Simulation summary

Crystal	Symmetry	Functional	Result
Ru3Co2Ag5	R-3m	PBEsol	conventional cell volume (hexagonal axes, Z = 3) 439.9 Å³
TaNbRh2In	Cmcm	PBEsol	conventional cell volume (20 atoms) 331.3 Å³
HfPtSn	F-43m	PBEsol	conventional cell volume 251.3 Å³; number of formula units Z 4
ZnAl2B6	P6/mmm	HSE12s+SOC	conventional cell volume (Z = 1) 77.42 Å³